C13H14F2N6O2 (P-1, triclinic) by r2SCAN => r2SCAN gap without the coupling 4.47 eV
ordered Sr0.5Ca0.5Te0.5Se0.5 (R3m, rhombohedral) by r2SCAN => r2SCAN gap without the coupling 2.04 eV